DFT results

* Mn2FeGe2 (Pmma): r2SCAN net moment per formula unit 8.63 μB